* cubic Be3Mn4Ge3O12S (P-43n): r²SCAN+U shifted to the HSE06 gap n(0) 1.77, optical permittivity ε_opt 3.13, index of refraction n for 589 nm light 1.80, Abbe number 36, photon energy hν at the 1 per micron onset of direct absorption 4.26 eV, theoretical blueshift of the absorption onset from the bandgap 0.18 eV
* trigonal YCrTeO6 (P-31c): r²SCAN+U shifted to the HSE06 gap n(0) 1.93, optical permittivity ε_opt 3.74, index of refraction n for 589 nm light 1.97, zero-frequency electronic birefringence Δn(0) 0.083, birefringence Δn at 589 nm 0.092, Abbe number 40